crystal & symmetry & method & result \\
\hline
PbMnF4 & Fdd2 & PBE+U & cell volume V 760.3 Å³; number of atoms in the cell 48; volume per atom 15.84 Å³ \\
RhPCl2 & P3m1 & MACE-MPA-0+D3(BJ) (machine-learned potential) & cell volume V 80.09 Å³; number of formula units Z 1 \\